| Compound | Symmetry | Theory | Net moment [μB/atom] |
|---|---|---|---|
| Nb5Se8 | C2/m | r2SCAN | 0.10 |
| Pd6BaO12 | C2/m, #12 | r2SCAN | 0.11 |
| SnZrSe4 | P2/m, #10 | r2SCAN+rVV10 | 0.00 |
| Mn2FeAl | Pmm2 | r2SCAN | 0.00 |
| Zn2ZrY3 | P4/mmm, #123 | r2SCAN | 0.00 |
| Y5CuBi3 | P-62m | r2SCAN+rVV10 | 0.24 |
| Sn2Nb2Zr3Si | Cmcm, #63 | r2SCAN | 0.09 |
| Bi2Cu4O | I4/mmm, #139 | r2SCAN+rVV10 | 0.00 |
| Hf5Si3 | P6_3/mcm, #193 | r2SCAN | 0.00 |
| TlLiO | Pnma, #62 | r2SCAN | 0.00 |
| Cd6Ba11Sb12 | C2/m, #12 | r2SCAN+rVV10 | 0.00 |
| Al2MgSiN4 | Pmn2_1, #31 | r2SCAN | 0.00 |
| Li2SiO3 | Cmc2_1, #36 | r2SCAN | 0.00 |
| Bi2Te3 | C2/m, #12 | optB86b-vdW | 0.00 |
| NiCrO3 | R-3, #148 | MS1 | 0.00 |
| Zr5Mg2O12 | P1, #1 | r2SCAN | 0.00 |
| Mn3Co4Ge | I4/mmm | r2SCAN | 1.63 |
| Pu2USr3P6 | C2/m, #12 | r2SCAN+rVV10 | 0.00 |
| PbCoP2O8 | C2/m, #12 | r2SCAN+U | 0.00 |
| Li2MnPtO6 | C2 | r2SCAN | 0.10 |
| Zn2K2O3 | P2_1/c, #14 | r2SCAN | 0.00 |
| Sc6BaSe9 | P-62m, #189 | r2SCAN | 0.00 |
| SnHgBaS4 | Ama2, #40 | HSE06 | 0.00 |
| Ga2Al4O9 | C2/m | r2SCAN | 0.00 |